Simulation summary

crystal, symmetry, method, result
ordered Zr2CTe0.5Se0.5, "P-6m2, hexagonal", r²SCAN, unit-cell volume 138.9 Å³; number of atoms in the cell 8
GeSiC, "Ima2, orthorhombic", r²SCAN, unit cell volume (12 atoms) 163.9 Å³